First-principles data

FeB-type YNi / isotropic Eliashberg theory in PBEsol / superconducting Tc within the isotropic approximation to Eliashberg theory 0.4 K
LiLu2In in Fm-3m / isotropic Eliashberg theory in PBEsol / superconducting Tc within the isotropic approximation to Eliashberg theory 0.0 K
ThAu2Pb in Fm-3m / isotropic Eliashberg theory in r²SCAN / superconducting Tc within the isotropic approximation to Eliashberg theory 0.3 K
MgRh6BeP3 in P-6m2 / isotropic Eliashberg theory in PBEsol / superconducting Tc within the isotropic approximation to Eliashberg theory 0.0 K
TlIn3Te2 in P3m1 / isotropic Eliashberg theory in PBEsol / superconducting Tc within the isotropic approximation to Eliashberg theory 1.1 K
Li3MgB4 in P-6m2 / isotropic Eliashberg theory in r²SCAN / superconducting Tc within the isotropic approximation to Eliashberg theory 5.3 K
BaAgSn3 in I4mm / isotropic Eliashberg theory in PBEsol / superconducting Tc within the isotropic approximation to Eliashberg theory 0.0 K
Zr2TiTc2 in I4/mmm / isotropic Eliashberg theory in PBEsol / superconducting Tc within the isotropic approximation to Eliashberg theory 9.1 K